First-principles data

Co2CaSiP in I4mm, No. 107 was studied in r2SCAN, where its free-carrier plasma energy without interband screening equals 3.51 eV, its solar energy absorption of an opaque layer equals 49 %, its visible light transmittance of a 10 nm film equals 39 % and its mean ε2 over 800–2500 nm (interband only, no Drude term) equals 23.
CuZr3Sc3Te2 in P-62m, No. 189 was studied in r2SCAN, where its free-carrier plasma energy without interband screening equals 3.03 eV, its smallest principal Drude plasma energy ħω_p equals 1.13 eV, its lowest-energy plasmon equals 15.91 eV, its solar energy absorption of an opaque layer equals 45 %, its visible light transmittance of a 10 nm film equals 24 % and its width of the energy range where the principal components of Re ε differ in sign equals 0.21 eV.
Within r2SCAN, Pd3Mg2As2 in C2/m, No. 12 is found to have a free-carrier plasma energy without interband screening of 4.02 eV, a smallest principal Drude plasma energy ħω_p of 3.21 eV, a lowest-energy plasmon of 16.12 eV, a solar energy absorption of an opaque layer of 45 %, a visible light transmittance of a 10 nm film of 32 % and a width of the energy range where the principal components of Re ε differ in sign of 0.00 eV.
Pt2Rh2Ca3Ge4 in Immm, No. 71 was studied in r2SCAN, where its free-carrier plasma energy without interband screening equals 3.16 eV, its smallest principal Drude plasma energy ħω_p equals 2.43 eV, its lowest-energy plasmon equals 15.16 eV, its localized surface plasmon resonance quality factor −ε1/ε2 at 633 nm equals 0.24, its solar energy absorption of an opaque layer equals 44 % and its visible light transmittance of a 10 nm film equals 33 %.
RhPdCuSb in F-43m was studied in r2SCAN, where its free-carrier plasma energy without interband screening equals 6.39 eV, its lowest-energy plasmon equals 18.02 eV, its localized surface plasmon resonance quality factor −ε1/ε2 at 633 nm equals 0.24, its solar energy absorption of an opaque layer equals 40 %, its visible light transmittance of a 10 nm film equals 41 % and its mean ε2 over 800–2500 nm (interband only, no Drude term) equals 10.
Within r2SCAN+U, Cu2F3 in Imm2 is found to have a free-carrier plasma energy without interband screening of 1.82 eV, a smallest principal Drude plasma energy ħω_p of 0.54 eV, a lowest-energy plasmon of 1.71 eV, a spectral width of the transmission window above the plasmon of 1.11 eV, a solar energy absorption of an opaque layer of 81 % and a visible light transmittance of a 10 nm film of 87 %.
TiTeSe in C2/m was studied in r2SCAN+rVV10, where its free-carrier plasma energy without interband screening equals 1.85 eV, its smallest principal Drude plasma energy ħω_p equals 0.76 eV, its lowest-energy plasmon equals 6.48 eV, its solar energy absorption of an opaque layer equals 56 %, its visible light transmittance of a 10 nm film equals 50 % and its width of the energy range where the principal components of Re ε differ in sign equals 0.00 eV.
Within r2SCAN, AlZnPtSc in F-43m, No. 216 is found to have a free-carrier plasma energy without interband screening of 4.30 eV, a lowest-energy plasmon of 14.88 eV, a localized surface plasmon resonance quality factor −ε1/ε2 at 633 nm of 0.44, a solar energy absorption of an opaque layer of 44 %, a visible light transmittance of a 10 nm film of 33 % and a mean ε2 over 800–2500 nm (interband only, no Drude term) of 23.
TeSe in Fm-3m, No. 225 was studied in r2SCAN+rVV10, where its free-carrier plasma energy without interband screening equals 11.32 eV, its lowest-energy plasmon equals 6.06 eV, its localized surface plasmon resonance quality factor −ε1/ε2 at 633 nm equals 13, its solar energy absorption of an opaque layer equals 3 %, its visible light transmittance of a 10 nm film equals 25 % and its mean ε2 over 800–2500 nm (interband only, no Drude term) equals 20.
Ta3Cu3N in Fd-3m was studied in r2SCAN, where its free-carrier plasma energy without interband screening equals 2.99 eV, its lowest-energy plasmon equals 18.88 eV, its localized surface plasmon resonance quality factor −ε1/ε2 at 633 nm equals 0.00, its solar energy absorption of an opaque layer equals 41 %, its visible light transmittance of a 10 nm film equals 26 % and its mean ε2 over 800–2500 nm (interband only, no Drude term) equals 48.
Ca3Zn2Ga9 in Immm was studied in r2SCAN, where its free-carrier plasma energy without interband screening equals 5.01 eV, its smallest principal Drude plasma energy ħω_p equals 4.60 eV, its lowest-energy plasmon equals 13.39 eV, its solar energy absorption of an opaque layer equals 33 %, its visible light transmittance of a 10 nm film equals 14 % and its width of the energy range where the principal components of Re ε differ in sign equals 0.00 eV.
YPd15Sn4 in P4/mmm was studied in r2SCAN, where its free-carrier plasma energy without interband screening equals 2.19 eV, its smallest principal Drude plasma energy ħω_p equals 1.61 eV, its localized surface plasmon resonance quality factor −ε1/ε2 at 633 nm equals 0.22, its solar energy absorption of an opaque layer equals 37 %, its visible light transmittance of a 10 nm film equals 17 % and its width of the energy range where the principal components of Re ε differ in sign equals 0.00 eV.
SnPt9Mg2 in P4/mmm, No. 123 was studied in r2SCAN, where its free-carrier plasma energy without interband screening equals 4.33 eV, its smallest principal Drude plasma energy ħω_p equals 3.42 eV, its lowest-energy plasmon equals 19.39 eV, its solar energy absorption of an opaque layer equals 37 %, its visible light transmittance of a 10 nm film equals 12 % and its width of the energy range where the principal components of Re ε differ in sign equals 0.00 eV.
Ga3Cu2Y2 in C2/m, No. 12 was studied in r2SCAN, where its free-carrier plasma energy without interband screening equals 3.75 eV, its smallest principal Drude plasma energy ħω_p equals 3.24 eV, its lowest-energy plasmon equals 14.04 eV, its localized surface plasmon resonance quality factor −ε1/ε2 at 633 nm equals 0.20, its solar energy absorption of an opaque layer equals 41 % and its visible light transmittance of a 10 nm film equals 27 %.
CrWV3 in C2/m, No. 12 was studied in r2SCAN, where its free-carrier plasma energy without interband screening equals 6.20 eV, its smallest principal Drude plasma energy ħω_p equals 5.43 eV, its lowest-energy plasmon equals 11.74 eV, its solar energy absorption of an opaque layer equals 36 %, its visible light transmittance of a 10 nm film equals 16 % and its width of the energy range where the principal components of Re ε differ in sign equals 0.00 eV.
Within r2SCAN, Y2AsSe in R-3m, No. 166 is found to have a free-carrier plasma energy without interband screening of 4.83 eV, a smallest principal Drude plasma energy ħω_p of 4.52 eV, a lowest-energy plasmon of 1.70 eV, a spectral width of the transmission window above the plasmon of 0.40 eV, a solar energy absorption of an opaque layer of 53 % and a visible light transmittance of a 10 nm film of 77 %.